First-principles data

Calculations on CsCl-type TbZn(110) grown on tetragonal MgAs₄(101) with r2SCAN+rVV10 (remark: this method failed a lab check: work of separation) yield a work of separation W_sep of 2.05 J m⁻².

Calculations on tetragonal TiNiAl₂ (P4/mmm) with r2SCAN yield a ΔHf of -0.5 eV per atom.

Calculations on the (100) surface of NiRh2S4 (Fd-3m) with the study of adsorption in BEEF-vdW (on RPBE's structures) yield a BEEF-vdW ensemble uncertainty in the H adsorption energy of 0.09 eV, a BEEF-vdW ensemble uncertainty in the S adsorption energy of 0.22 eV and a spread of the difference between the H* and S* binding energies across the BEEF-vdW ensemble of 0.24 eV.

Calculations on TiRh3 (Pm-3m) (+3% uniaxial strain along [111], other dimensions held) with HSE03 yield a softest optical mode frequency at q = 0 (negative if unstable) of 136.4 cm^-1.

With PBEsol+SOC, we obtain for trigonal Ti₅CrSe₆ (P3̄1m) an electronic density of states near the Fermi level (within about 0.4 eV) of 0.782 states/eV per atom, a largest atomic spin magnetic moment of 2.667 μB and a largest single-atom μ_orb (magnitude) of 0.013 μB.

With r2SCAN, we obtain for orthorhombic Mg₆PtIn₃ (Pnnm) a Fermi-level DOS projected onto Pt 5d orbitals (per eV per Pt atom) of 0.12, a Fermi-level DOS projected onto In 5s orbitals (per eV per In atom) of 0.095 and a Fermi-level DOS projected onto In 5p orbitals (per eV per In atom) of 0.50.

Calculations on trigonal BiSiTe₃ (P3̄1m) with r2SCAN shifted to the HSE06 gap+SOC yield an ordinary-ray index of refraction at a wavelength of 589 nm of 4.19 and a refractive index at 589 nm for light polarized along c of 4.70.

Calculations on Ag-site Cd (Cd_Ag) in triclinic Ag₃Cu₃P₂S₈ (P1) (1a position (0.01, 0.47, 0.74), optimal growth conditions for forming this defect) with r2SCAN with HSE06 band edges (remark: further charges may be stable) yield a ΔEf(q = +1) with the Fermi energy at the VBM of -0.21 eV, a ΔEf(q = 0) with the Fermi energy at the VBM of 1.74 eV and a ΔEf(q = -1) with the Fermi energy at the VBM of 3.61 eV.

Calculations on interstitial O in YVO4 (I41/amd) with r2SCAN with HSE06 band edges yield a ZPL (h⁺ capture at q = -2) of 3.15 eV, a structural relaxation energy after a defect of charge -2 captures a hole of 1.25 eV, a luminescence band maximum for radiative capture of a hole by the defect with charge -2 of 1.91 eV and a spectral width of the emission at T = 300 K (h⁺ capture, initial q = -2) of 0.66 eV.

Calculations on a neutral N interstitial in Au5Cu3Sn8 (P3m1) (48-atom cell, from the pure elements) with r2SCAN+SOC (remark: doubtful: it includes the strain energy of another functional's geometry) yield an E_f of 2.1 eV.

With r2SCAN+rVV10, we obtain for orthorhombic NH₄Sn(HPO₄)F (Pnma) an electric field gradient (EFG) Vzz at phosphorus nuclei of 1.92 ×10²¹ V/m², an EFG asymmetry parameter η at the P site of 0.54, an electric field gradient (EFG) Vzz at fluorine nuclei of 7.95 ×10²¹ V/m² and an EFG asymmetry parameter η at the F site of 0.32.

Calculations on rhombohedral Sc₂ZnSnO₆ (R3) (-1% strain applied along the [0001] axis) with r2SCAN yield a softest optical mode frequency at q = 0 (negative if unstable) of 118.5 cm^-1, a mean electronic dielectric constant ε∞ of 4.295, an orientationally averaged refractive index in the long-wavelength limit of 2.072 and a linear birefringence (e-ray index minus o-ray index) of -0.063.